DFT results

Q: What does r2SCAN give for hexagonal C₂CrSc (P6₃/mmc)?
A: The C* (CIE L*C*h) is 10, the L* value is 71, the a* value is 10, the b* is 4, the minimum principal-axis plasma energy ħω_p,min is 2.76 eV and the ratio of the second-largest to the largest principal plasma energy is 0.65.